{"compound": "SrZr(PO4)2", "space_group": "P-1", "system": "Sr-on-Zr antisite defect", "method": "r²SCAN with HSE06 band edges", "remark": "further charges may be stable", "zero-phonon line energy E_ZPL for capture of an electron by the defect with charge -1 [eV]": 3.85, "reorganization energy for electron capture by the q = -1 defect [eV]": 1.48, "average phonon energy ⟨ħω⟩ for electron trapping at a defect of charge -1 [meV]": 76, "lower-bound Huang-Rhys factor for capture of an electron by the defect with charge -1": 19.4, "classical NMP barrier (e⁻ capture, initial charge state -1) [eV]": 0.96, "emission peak energy for radiative electron capture in charge state -1 [eV]": 2.38}
{"compound": "Ru2Co3Ni2", "space_group": "R3m", "method": "r²SCAN", "remark": "not the ground state", "a-axis length [Å]": 2.565, "c-axis lattice parameter [Å]": 43.46, "ρ [g/cm3]": 9.986, "mean nearest-neighbour (NN) spacing [Å]": 2.503}